Calculated properties

Formula & Symmetry & System & Theory & Remark & Result \\
\hline
α-copper gallium oxide & - & oxygen monovacancy & the study of a defect in DD-RSH-CAM (with r2SCAN+rVV10's lattice and size correction) & - & donor ionisation energy E_C − E_D calculated with DD-RSH-CAM 1.91 eV; depth of the deepest anion vacancy level from the nearest band edge (DD-RSH-CAM) 1.33 eV \\
LiAl₃As₂Se₂ & P-4m2 & germanium dopant on an arsenic site & the study of a defect in DD-RSH-CAM (with r2SCAN+rVV10's lattice and size correction) & - & donor ionisation energy E_C − E_D calculated with DD-RSH-CAM 2.76 eV; defect acceptor ionization energy E_A − E_V from DD-RSH-CAM 1.06 eV; DD-RSH-CAM depth of the defect's deepest level from the nearer band edge 1.06 eV \\
ZnIn₂SnAs₄ & I-42m & indium monovacancy & a hydrogen-like model (on r2SCAN+rVV10's band mass) & a hydrogen-like estimate & donor ionisation energy E_C − E_D calculated with DD-RSH-CAM 0.00 eV; DD-RSH-CAM depth of the defect's deepest level from the nearer band edge 0.00 eV \\
ordered Mg₀.₂₅Hg₀.₇₅S & P-43m & silver interstitial & a hydrogen-like model (on r2SCAN+rVV10's band mass) & a hydrogen-like estimate & donor ionisation energy E_C − E_D calculated with DD-RSH-CAM 0.01 eV; DD-RSH-CAM depth of the defect's deepest level from the nearer band edge 0.01 eV \\
AgCuGa₂O₄ & P-6m2 & hydrogen interstitial & the study of a defect in DD-RSH-CAM (with r2SCAN's lattice and size correction) & - & donor ionisation energy E_C − E_D calculated with DD-RSH-CAM 1.50 eV; DD-RSH-CAM depth of the defect's deepest level from the nearer band edge 0.81 eV; DD-RSH-CAM defect formation energy of the +1 hydrogen interstitial at the valence band edge (relative to gaseous H₂) 0.94 eV \\